First-principles data

rhombohedral Ti2O3(01-12)/rhombohedral LaCuO3(10-14) junction; r2SCAN+rVV10; work of separation: 4.33 J/m²; shortest distance across: 1.68 Å; contact potential: -3.01 eV
tetragonal ZrAl3(101)/tetragonal AlInP2(112) [zincblende (110)] junction, lattice match 3; r2SCAN+rVV10 (remark: this method failed a lab check: work of separation); work of separation: 1.84 J/m²
fcc Th(111)/hexagonal Nb4AlC3(0001) junction; r2SCAN+rVV10; work of separation: 3.20 J/m²; shortest distance across: 2.89 Å; contact potential: -1.01 eV
tetragonal LaOF(100)/tetragonal CuGaSe2(101) junction, lattice match 2; r2SCAN+rVV10; work of separation: 0.711 J/m²; shortest distance across: 1.82 Å; interface dipole: -1.93 eV